Simulation summary

crystal  symmetry  case  theory  out-of-plane displacement of outer hydrogen atoms (positive away from the slab centre) [Å]  out-of-plane displacement of outer potassium atoms (positive away from the slab centre) [Å]
K2CdCr2O8·2H2O  P-1  (01-1) surface, ending in KH over O  r²SCAN  -0.85  -0.51